Simulation summary

wurtzite ZnSe in P6₃mc, Se on the Zn site (SeZn); r²SCAN with HSE06 band edges; zero-phonon energy for hole capture at a centre of charge -1: 1.82 eV; E_rel (h⁺ capture at q = -1): 0.94 eV; average vibrational quantum for hole capture by a center of charge -1: 13 meV; lower limit of the Huang-Rhys parameter for hole capture at q = -1: 72.1; classical nonradiative hole-trapping barrier (defect charge -1 before capture): 0.21 eV; luminescence peak if a centre of charge -1 captures a hole radiatively: 0.88 eV
tetragonal Zn₂HgMgSe₄ in I4̄2m, Se-site vacancy (VSe); r²SCAN+rVV10 with HSE06 band edges; zero-phonon energy for hole capture at a centre of charge +1: 1.15 eV; E_rel (h⁺ capture at q = +1): 1.36 eV; average vibrational quantum for hole capture by a center of charge +1: 9 meV; lower limit of the Huang-Rhys parameter for hole capture at q = +1: 154.1; classical nonradiative hole-trapping barrier (defect charge +1 before capture): 0.01 eV
trigonal ordered Cd₀.₅Zn₀.₅Se in P3m1, Cd self-interstitial (Cdᵢ); r²SCAN+rVV10 with HSE06 band edges (remark: further charges may be stable); zero-phonon energy for hole capture at a centre of charge 0: 1.55 eV; E_rel (h⁺ capture at q = 0): 0.35 eV; luminescence peak if a centre of charge 0 captures a hole radiatively: 1.20 eV; emission linewidth at 300 K for hole capture by the 0 charge state: 0.32 eV
monoclinic BiIr₂Ti₂As in Pm, N dopant on an As site (NAs), at (0.99, 0, 0.51), Wyckoff 1a; r²SCAN with HSE06 band edges (remark: further charges may be stable); zero-phonon energy for hole capture at a centre of charge -3: 0.77 eV; E_rel (h⁺ capture at q = -3): 0.10 eV; average vibrational quantum for hole capture by a center of charge -3: 26 meV; lower limit of the Huang-Rhys parameter for hole capture at q = -3: 3.7; classical nonradiative hole-trapping barrier (defect charge -3 before capture): 1.20 eV; luminescence peak if a centre of charge -3 captures a hole radiatively: 0.68 eV
dolomite (CaMgC₂O₆), Cl dopant on an O site (ClO); r²SCAN with HSE06 band edges; zero-phonon energy for hole capture at a centre of charge 0: 4.28 eV; E_rel (h⁺ capture at q = 0): 2.49 eV; average vibrational quantum for hole capture by a center of charge 0: 76 meV; lower limit of the Huang-Rhys parameter for hole capture at q = 0: 32.6; classical nonradiative hole-trapping barrier (defect charge 0 before capture): 0.32 eV; luminescence peak if a centre of charge 0 captures a hole radiatively: 1.79 eV
ceria (CeO₂) in Fm3̄m, N dopant on an O site (NO); r²SCAN with HSE06 band edges; ZPL of the conduction-band-to-defect transition (initial charge state 0): 2.06 eV; E_rel (e⁻ capture at q = 0): 0.58 eV; average vibrational quantum for electron capture by a centre of charge 0: 43 meV; lower bound on the HR factor for electron capture at charge 0: 13.6; classical NMP barrier (e⁻ capture, initial charge state 0): 0.94 eV; PL band maximum ħω_max for radiative capture of a CBM electron in charge state 0: 1.48 eV
monoclinic Cu₄KAsS₄ in P2₁, Se dopant on an As site (SeAs); r²SCAN with HSE06 band edges (remark: further charges may be stable); ZPL of the conduction-band-to-defect transition (initial charge state +1): 1.18 eV; E_rel (e⁻ capture at q = +1): 0.17 eV; average vibrational quantum for electron capture by a centre of charge +1: 53 meV; classical NMP barrier (e⁻ capture, initial charge state +1): 1.50 eV; PL band maximum ħω_max for radiative capture of a CBM electron in charge state +1: 1.01 eV; spectral width of the emission at T = 300 K (e⁻ capture, initial q = +1): 0.25 eV
zincblende GaAs, Cl dopant on an As site (ClAs); r²SCAN with HSE06 band edges (remark: further charges may be stable); zero-phonon energy for hole capture at a centre of charge 0: 0.94 eV; classical nonradiative hole-trapping barrier (defect charge 0 before capture): 0.00 eV